Compound; Space group; Case; Functional; Remark; Calculated band gap [eV]
Tl2PdAs2Se5; C2/c; -; HSE06; -; 1.27
Br1 F4 Ge4 I3; Cm; -; r²SCAN+rVV10+SOC; -; 2.55
SmFe3(BO3)4; R32; -; HSE06; 4f levels left out; 3.75
Al2 Fe1 O8 Te1; Cmmm; -; HSE06; -; 2.94
LiSc(CO3)2; R-3; -; r2SCAN; -; 4.56
Au1 Cl6 Cu1 Rb1; P1; -; HSE06; -; 2.63
In3 Mn2; P4/m; -; HISS; not the ground state; 0.00
Cs1 Se4 Te2 Tl1; I-42m; -; HSE06; -; 0.00
Al1 Ca2 O6 Ti1; P21/c; -; HSE06; -; 0.00
Cd1 Ga2 P4 Sn1; I-42m; -; HSEsol; -; 1.70
HfxZr1−xS3 (x = 0.367); P21/m; disordered solid solution; HSE06; -; 1.96
Au2 In1 La1 Si1; P4/nmm; -; HSE06; -; 0.00
In3 Rb2; I4/mmm; -; HSE06; -; 0.49
Ag1 Cu2 Rb1 Se1 Te1; Cm; -; LDA; -; 0.91
Bi8 Te3; R-3m; -1.5% biaxial strain in the (0001) plane; PBEsol; -; 0.00
Ir8CoRu; P4/m; -; HSE06; -; 0.00